MoCo4Ga3 [P4/mmm] | DFT (PBEsol) | unit cell volume (Z = 1): 93.57 Å³ | volume per atom: 11.70 Å³
CsLuO<sub>2</sub> [P3<sub>1</sub>21, trigonal] | DFT (r2SCAN) | cell volume (Z = 3): 273.4 Å³
Ga<sub>3</sub>PAsSb [P3m1, trigonal] | DFT (LDA) | volume of the unit cell: 139.1 Å³ | number of atoms in the cell: 6
ordered GaP<sub>0.4</sub>As<sub>0.4</sub>Sb<sub>0.2</sub> [R3m, rhombohedral] | DFT (PBE) | volume of the conventional unit cell (hexagonal axes, 30 atoms): 712.5 Å³
Mo2Ru2CoIrSi6 [Fmm2] | hybrid DFT (HSE06) | volume of the conventional unit cell: 717.2 Å³ | number of formula units Z: 4
HfSiO4 [P21/m] | DFT (PBEsol) | unit cell volume: 126.3 Å³ | number of atoms in the cell: 12 | volume per atom: 10.52 Å³
ordered Zn<sub>0.75</sub>Cd<sub>0.25</sub>S [P-43m, cubic] | DFT (r2SCAN) | unit cell volume: 166.4 Å³ | number of atoms in the cell: 8
LuYCl<sub>6</sub> [R3, rhombohedral] | r2SCAN0 | unit-cell volume (hexagonal axes, 24 atoms): 748.6 Å³ | volume per atom: 31.19 Å³
ordered In<sub>0.5</sub>Ga<sub>0.5</sub>P<sub>0.5</sub>As<sub>0.5</sub> [R3m, rhombohedral] | DFT (PBE) | volume of the conventional unit cell (hexagonal axes, 12 atoms): 301.1 Å³ | volume per atom: 25.09 Å³
Sr2CaSnTe4 [P2/m] | DFT (r2SCAN) | unit-cell volume (Z = 1): 282.2 Å³
SrCa(O<sub>2</sub>)<sub>2</sub> [P4/mmm, tetragonal] | DFT (r2SCAN) | cell volume: 77.94 Å³ | number of formula units Z: 1
CaLaPd<sub>2</sub> [Fm-3m, cubic] | DFT (r2SCAN) | unit cell volume: 371.7 Å³ | number of formula units Z: 4 | volume per atom: 23.23 Å³
ordered Mg<sub>0.5</sub>Zn<sub>0.5</sub>O [P3m1, trigonal] | DFT (PBEsol) | unit-cell volume: 143.2 Å³ | number of atoms in the cell: 12
orthorhombic CoSe2 [Pnnm] | r2SCAN+rVV10 | cell volume V (6 atoms): 103.0 Å³ | volume per atom: 17.17 Å³
CrF<sub>3</sub> [Pnma, orthorhombic] | r2SCAN+U | volume of the unit cell: 191.2 Å³ | number of formula units Z: 4 | volume per atom: 11.95 Å³
CdSb<sub>2</sub>O<sub>6</sub> [P-31m, trigonal] | r2SCAN+rVV10 | unit-cell volume (Z = 1): 114.2 Å³ | volume per atom: 12.69 Å³
CdSc<sub>2</sub>O<sub>4</sub> [Fd-3m, cubic] | MACE-MPA-0+D3(BJ) (machine-learned potential) | conventional cell volume: 728.9 Å³ | number of formula units Z: 8
MgFeGe<sub>4</sub> [I4/mcm, tetragonal] | DFT (r2SCAN) | conventional cell volume (24 atoms): 394.6 Å³
CaAl<sub>2</sub>C<sub>2</sub> [P-3m1, trigonal] | DFT (r2SCAN) | cell volume V: 64.88 Å³ | number of formula units Z: 1
Ca<sub>2</sub>RhAgN [P4/mmm, tetragonal] | DFT (r2SCAN) | volume of the conventional unit cell: 95.65 Å³ | number of atoms in the cell: 5
MnPd<sub>2</sub>Co [I4/mmm, tetragonal] | DFT (PBEsol) | cell volume V (8 atoms): 106.8 Å³ | volume per atom: 13.35 Å³
ZrMn<sub>2</sub>Fe<sub>4</sub>Al<sub>6</sub> [Immm, orthorhombic] | DFT (PBE) | unit-cell volume (Z = 2): 361.4 Å³
HoNiSi<sub>2</sub> [Cmcm, orthorhombic] | DFT (r2SCAN) | unit-cell volume: 254.2 Å³ | number of formula units Z: 4
Sr4AuN2 [Cmcm] | r2SCAN+rVV10 | unit cell volume (28 atoms): 681.2 Å³
BaCaPd4P4 [I4/mmm] | DFT (PBEsol) | unit-cell volume: 351.6 Å³ | number of atoms in the cell: 20 | volume per atom: 17.58 Å³
MgSnAsP [I212121] | HSE06+D3 | cell volume V: 402.2 Å³ | number of atoms in the cell: 16
Sr<sub>3</sub>Bi<sub>2</sub> [R-3c, rhombohedral] | PET-MAD-S 1.6 (machine-learned potential) | cell volume (hexagonal axes): 1372 Å³ | number of atoms in the cell: 30 | volume per atom: 45.72 Å³
K<sub>2</sub>PtSe<sub>2</sub> [Immm, orthorhombic] | DFT (r2SCAN) | volume of the conventional unit cell (Z = 2): 270.7 Å³ | volume per atom: 27.07 Å³
Sn<sub>2</sub>Sb<sub>2</sub>SeTe<sub>4</sub> [Cm, monoclinic] | PET-MAD-S 1.6 (machine-learned potential) | unit-cell volume: 598.6 Å³ | number of formula units Z: 2 | volume per atom: 33.26 Å³
LiPd2Sn [Fm-3m] | DFT (PBE) | unit-cell volume: 256.3 Å³ | number of atoms in the cell: 16
MAX-phase Hf<sub>2</sub>SnN | HSE12s | cell volume: 132.9 Å³ | number of atoms in the cell: 8
ZnV<sub>4</sub>S<sub>8</sub> [F-43m, cubic] | DFT (r2SCAN) | cell volume V: 930.3 Å³ | number of atoms in the cell: 52 | volume per atom: 17.89 Å³